HSE06 hybrid DFT gives MoFeCoSi (space group F-43m) a volume of the conventional unit cell (Z = 4) of 193.1 Å³.
DFT (PBEsol) gives AuInGa4Se8 (space group F-43m) a volume of the conventional unit cell of 1284 Å³, a number of atoms in the cell of 56 and a volume per atom of 22.94 Å³.
DFT-LDA gives MgLaScO4 (space group I4mm) a volume of the conventional unit cell of 164.4 Å³ and a number of formula units Z of 2.
r2SCAN meta-GGA gives ZnGa2STe2Se (space group P1) a volume of the conventional unit cell (7 atoms) of 187.4 Å³.
vdW-DF2 gives Cd2Sn3O8 (space group C2/m) a volume of the conventional unit cell (26 atoms) of 399.1 Å³.
r²SCAN+U+rVV10 predicts that NiTc2O8 (space group P-3m1) has a volume of the conventional unit cell of 163.7 Å³, a number of formula units Z of 1 and a volume per atom of 14.88 Å³.
PET-OMAD-S (machine-learned potential) gives Ga2Se2Te (space group C2/m) a volume of the conventional unit cell (Z = 2) of 239.2 Å³.
r²SCAN+rVV10 gives SrIn3 (space group P6_3/mmc) a volume of the conventional unit cell (8 atoms) of 225.0 Å³.
MACE-MPA-0 (machine-learned potential) predicts that NaTlO (space group Pmmn) (remark: doubtful: it relaxed to a cell whose proportions differ from the given one's by over 8%) has a volume of the conventional unit cell of 133.1 Å³, a number of atoms in the cell of 6 and a volume per atom of 22.18 Å³.
r²SCAN+U gives α-CoV2O6 (space group C2/m) a volume of the conventional unit cell (18 atoms) of 201.1 Å³.
r2SCAN meta-GGA predicts that Hf3SnO8 (space group P-43m) has a volume of the conventional unit cell of 132.6 Å³, a number of atoms in the cell of 12 and a volume per atom of 11.05 Å³.
MACE-MPA-0+D3(BJ) (machine-learned potential) predicts that zinc-blende CdO has a volume of the conventional unit cell (Z = 4) of 133.4 Å³.